compound, symmetry, functional, result
Ru₂InSn, P4/mmm, BEEF-vdW, cell volume V (Z = 1) 68.01 Å³
Sc₂PAs, P6₃/mmc, HSE06, unit cell volume 158.7 Å³; number of formula units Z 2
Fe₂Al₂SiTe₂, P2₁/m, r2SCAN, cell volume (14 atoms) 286.7 Å³
Na₂GeSeTe, P2₁/m, r2SCAN, cell volume V 292.3 Å³; number of atoms in the cell 10
PbAlGeH, P3m1, PBEsol, unit-cell volume 73.23 Å³; number of formula units Z 1
CuPt-ordered GaAlAs₂, -, PBE, volume of the unit cell (hexagonal axes) 284.4 Å³; number of atoms in the cell 12
Ti₄MoCN₂, P6̄m2, PBEsol, cell volume V 90.50 Å³; number of formula units Z 1; volume per atom 11.31 Å³
KLaSe₂, R3̄m, r²SCAN+rVV10, "conventional cell volume (hexagonal axes, Z = 3) 381.7 Å³; volume per atom 31.81 Å³"
Hf₂ZrSeS₅, Cm, r2SCAN, unit cell volume 421.5 Å³; number of formula units Z 2
Pb₄Bi₂S₅Te₂, R3̄m, LDA, "conventional cell volume (hexagonal axes, Z = 3) 1056 Å³"
KTlPb₂S₃, Pm, r2SCAN, volume of the unit cell (Z = 2) 427.7 Å³
PtN₄Cl₄, I4/m, r²SCAN+D4, unit cell volume 455.9 Å³; number of atoms in the cell 18; volume per atom 25.33 Å³
Ti₅Ir, Cmmm, PBEsol, unit cell volume 186.3 Å³; number of atoms in the cell 12
Na₃GaI₄, I4/mmm, PBEsol, volume of the unit cell (Z = 2) 528.5 Å³; volume per atom 33.03 Å³
CaYCuGa, F4̄3m, r2SCAN, unit cell volume (Z = 4) 356.6 Å³
Y2Fe15Al2, R-3m, PBE, unit cell volume (hexagonal axes) 758.1 Å³; number of formula units Z 3; volume per atom 13.30 Å³
C11H14N2O6S, P21, r²SCAN+rVV10, conventional cell volume (68 atoms) 653.5 Å³
MnPdGe, P6̄2m, r2SCAN, unit cell volume (Z = 3) 138.5 Å³; volume per atom 15.39 Å³
Cs₃RbK₂Sb₂, P3m1, r2SCAN, conventional cell volume 401.3 Å³; number of atoms in the cell 8; volume per atom 50.16 Å³
ErPdAl, P-62m, r2SCAN, volume of the conventional unit cell (Z = 3) 173.8 Å³; volume per atom 19.31 Å³
Ho₂LuScS₆, R3, r²SCAN+rVV10, volume of the conventional unit cell (hexagonal axes) 703.2 Å³; number of atoms in the cell 30; volume per atom 23.44 Å³
Ni₂Ge, P6₃/mmc, LDA, unit-cell volume (6 atoms) 66.20 Å³
LiInSi₂Se₆, I4̄2d, r²SCAN+rVV10, conventional cell volume (Z = 4) 1008 Å³
Hg₅ZnSe₂Te₄, P3m1, r²SCAN+SOC, unit cell volume (12 atoms) 384.4 Å³